{"compound": "SrO", "space_group": "P6₃/mmc", "method": "DFT (r2SCAN)", "hole effective mass in the ab plane [m_e]": 2.8, "hole mass parallel to the c-axis [m_e]": 0.69}